1. Tl2GeS3 (space group P-1): DFT-HSE06 high-frequency dielectric constant 6.53, n 2.55, birefringence magnitude 0.238, sub-bandgap reflectance 0.191, high-frequency polarizability α∞ 24.5 Å³ per formula unit
2. AgP₂ (space group P2₁/c), (101̄) slab, terminated by Ag over P: DFT-r2SCAN surface formation energy 0.83 J m-2
3. Bi₂Ba₂O₂Te₃ (space group C2/m), 600 K: r2SCAN+rVV10 v_median of heat carriers along the axis of smallest κ 0.99 km/s, median τ of heat-carrying phonons along the direction of lowest κ 7.9 ps
4. Mg2Am3Sb3O14 (space group R-3m): DFT-r2SCAN ΔEf -2.50 eV/atom